| formula | space group | system | method | result | observed |
|---|---|---|---|---|---|
| hexagonal close-packed Lu(0001)/monoclinic BeP2(11-1) junction | - | - | r2SCAN+rVV10 | shortest distance across 2.80 Å; interface dipole -0.898 eV | - |
| CsCdVBr6 | C2 | - | r2SCAN+U+rVV10 | electrons per atom (filled shells, Cs 5p) 6.0; band centre from the valence band top (filled shells, Cs 5p) -6.93 eV; electrons per atom (filled shells, Cd 4d) 10; band centre from the valence band top (filled shells, Cd 4d) -7.17 eV; electrons per atom (filled shells, V 3d) 3.4; band centre from the valence band top (filled shells, V 3d) -1.52 eV | - |
| Cs3PuO4(OH)2·H2O | P2_1/c | - | r2SCAN meta-GGA | shear modulus 9.1 GPa; Young's modulus 24.5 GPa; Poisson ratio 0.34; density 5.10 g/cm³; hydrostatic bulk modulus 25.0 GPa; universal anisotropy index 0.26 | - |
| LiZnCdGaSe4 | I-4 | (110) biaxial strain, ε_∥ = +2.25%, ε_⊥ = 0 | PET-OMat-S (machine-learned potential) | energy relative to the unstrained cell 7.538 meV/atom; mean in-plane stress, positive in tension 2.016 GPa | - |
| CaAg on Ge(111) | - | - | r2SCAN meta-GGA | interface energy -0.44 J/m² | - |
| Ba2InNbO6 | P4mm | - | r2SCAN+rVV10 | volume 14.3 Å³/atom | - |
| KTbGeS4 | P2_1 | - | r2SCAN and r2SCAN+rVV10 | static permittivity 9.4 | - |
| Rh4Sn3As | Pm | - | r2SCAN meta-GGA | field gradient Vzz (As) -6.68 ×10²¹ V/m²; field gradient's asymmetry (As) 0.87; quadrupole coupling size (As) 50.3 MHz; highest NQR line (As) 28.1 MHz | - |
| AgPtPS2 | Cmc21 | - | HSE06 hybrid DFT | calculated least direct gap 1.32 eV; calculated band gap with spin-orbit coupling 0.96 eV; calculated least direct gap with spin-orbit coupling 1.37 eV | - |
| Y4GaGe3 | Pmm2 | - | r2SCAN meta-GGA | states at the Fermi level per eV per atom of its element (Y 4d) 0.79; states at the Fermi level per eV per atom of its element (Ga 4s) 0.011; states at the Fermi level per eV per atom of its element (Ga 4p) 0.28; states at the Fermi level per eV per atom of its element (Ge 4s) 0.007; states at the Fermi level per eV per atom of its element (Ge 4p) 0.17 | - |
| In2O3 | C2/m | on the lattice of Sc2O3 | HSE06 hybrid DFT | calculated band gap 2.78 eV | unstrained In2O3 (cubic, Ia-3): band gap = 2.8 eV (direct) |
| Pd2CuBe | P4/mmm | - | r2SCAN with the coupling to phonons | Sommerfeld coefficient γ in r2SCAN, with any correction for spin-orbit coupling 2.33 mJ/(mol K²) | - |